Computed values

crystal  space group  system  method  energy gap of the paramagnetic phase in the DMFT optical-response calculation [eV]  DMFT-calculated reflectivity R at λ = 5000 nm [%]  DMFT absorption coefficient at 5000 nm [per μm]  ratio of DMFT to DFT optical spectral weight up to 0.5 eV [%]  α_sol (flat metal surface, DMFT) [%]  visible light transmittance of a 10 nm metal film (DMFT) [%]
Ni2InO4  No. 227  u: 9.4, double counting: following, bands: r2scan, kelvin: 600, wavelength: 5000  r²SCAN+DMFT at 600 K with U = 9.4 eV and no U on the anions  0.0  80  18.9  38  75  69